DFT results

formula & symmetry & system & theory & remark & result \\
\hline
rhombohedral BaCu2Al & R-3m, no. 166 & - & MS0 & - & density of electronic states g(E) within roughly 0.2 eV on either side of the Fermi level 0.499 states/eV per atom; avg. Fermi velocity v_F 5.966 10⁵ m/s \\
tetragonal Ca2RhN2(001) & I4/mmm, no. 139 & film thickness 18.4 Å & HSEsol & - & density of electronic states g(E) within roughly 0.2 eV on either side of the Fermi level 0.498 states/eV per atom \\
tetragonal WNbCu3Al3 & P4mm, no. 99 & - & AM05 & - & density of electronic states g(E) within roughly 0.2 eV on either side of the Fermi level 0.628 states/eV per atom \\
L12 TiIr3 & Pm-3m & at 4 GPa & DFT (PBEsol) & - & density of electronic states g(E) within roughly 0.2 eV on either side of the Fermi level 0.669 states/eV per atom; avg. Fermi velocity v_F 4.964 10⁵ m/s \\
tetragonal CrAu2Pd & P4/mmm, no. 123 & - & vdW-DF-cx & - & density of electronic states g(E) within roughly 0.2 eV on either side of the Fermi level 0.645 states/eV per atom; avg. Fermi velocity v_F 3.262 10⁵ m/s; degree of spin polarisation around E_F 85.32 %; highest spin magnetic moment among all atomic sites 3.493 Bohr magnetons \\
PtAu3 & Pmm2 & - & HSE12s & - & density of electronic states g(E) within roughly 0.2 eV on either side of the Fermi level 0.296 states/eV per atom; avg. Fermi velocity v_F 9.849 10⁵ m/s \\
cubic TaMoCo4 & F-43m, no. 216 & keeping the HfMoCo4 lattice & HSE06 hybrid DFT & - & density of electronic states g(E) within roughly 0.2 eV on either side of the Fermi level 0.458 states/eV per atom; degree of spin polarisation around E_F 24.67 %; highest spin magnetic moment among all atomic sites 1.946 Bohr magnetons \\
tetragonal Rh8Ni & I4/mmm, no. 139 & - & r2SCAN meta-GGA & - & density of electronic states g(E) within roughly 0.2 eV on either side of the Fermi level 1.470 states/eV per atom \\
tetragonal ZrTiSi & P4/nmm, no. 129 & - & HSE06 hybrid DFT & - & density of electronic states g(E) within roughly 0.2 eV on either side of the Fermi level 0.665 states/eV per atom \\
YNiSn & P-62m & (10-10) surface, 12.5 Å film & r2SCAN meta-GGA & - & density of electronic states g(E) within roughly 0.2 eV on either side of the Fermi level 0.614 states/eV per atom \\
tetragonal NbRh2Cu & P4/mmm, no. 123 & - & DFT-LDA & - & density of electronic states g(E) within roughly 0.2 eV on either side of the Fermi level 0.249 states/eV per atom; avg. Fermi velocity v_F 5.013 10⁵ m/s \\
hexagonal ZnPd3 & P63/mmc, no. 194 & - & DFT (PBEsol) & - & density of electronic states g(E) within roughly 0.2 eV on either side of the Fermi level 1.079 states/eV per atom \\
hexagonal HfNbCGa & P63mc, no. 186 & - & WC & - & density of electronic states g(E) within roughly 0.2 eV on either side of the Fermi level 0.278 states/eV per atom \\
tetragonal Ti6RhCu(100) & I4/mmm, no. 139 & film thickness 6.4 Å & DFT-LDA & - & density of electronic states g(E) within roughly 0.2 eV on either side of the Fermi level 1.583 states/eV per atom \\
HfTa3CN3 & Pm-3m & on the lattice of HfZr3CN3 & DFT-LDA & - & density of electronic states g(E) within roughly 0.2 eV on either side of the Fermi level 0.435 states/eV per atom \\
tetragonal LaScGa2 & P4/mmm, no. 123 & +0.5% uniaxial deformation along [001] & HSE06 hybrid DFT & - & density of electronic states g(E) within roughly 0.2 eV on either side of the Fermi level 0.445 states/eV per atom; avg. Fermi velocity v_F 5.041 10⁵ m/s \\
orthorhombic Ti2NbN3 & Immm, no. 71 & -3% (010) biaxial strain, out-of-plane dimension fixed & optB88-vdW & - & density of electronic states g(E) within roughly 0.2 eV on either side of the Fermi level 0.418 states/eV per atom; energy difference ΔE with respect to the unstrained lattice 46.90 meV/atom; average in-plane stress (tensile positive) -27.09 GPa \\
ZrAuAl2 & Cmcm & - & HISS & - & density of electronic states g(E) within roughly 0.2 eV on either side of the Fermi level 0.452 states/eV per atom \\
tetragonal ZrTaAg & P4/nmm, no. 129 & - & TM & - & density of electronic states g(E) within roughly 0.2 eV on either side of the Fermi level 0.902 states/eV per atom \\
rhombohedral PtAg & R-3m, no. 166 & at 7.5 GPa & r2SCAN meta-GGA & - & density of electronic states g(E) within roughly 0.2 eV on either side of the Fermi level 0.585 states/eV per atom; avg. Fermi velocity v_F 6.094 10⁵ m/s \\
monoclinic Ca2W2N5 & C2/m, no. 12 & - & r2SCAN meta-GGA & - & density of electronic states g(E) within roughly 0.2 eV on either side of the Fermi level 0.171 states/eV per atom \\
Hf2SiO & P63/mmc & +1.5% biaxial strain in the (0001) plane & DFT (PBEsol) & doubtful & density of electronic states g(E) within roughly 0.2 eV on either side of the Fermi level 0.316 states/eV per atom \\
tetragonal ScHfSb & P4/nmm, no. 129 & - & DFT-LDA & - & density of electronic states g(E) within roughly 0.2 eV on either side of the Fermi level 0.856 states/eV per atom \\
tetragonal Zr7Au & P4/mmm, no. 123 & - & AM05 & - & density of electronic states g(E) within roughly 0.2 eV on either side of the Fermi level 1.195 states/eV per atom \\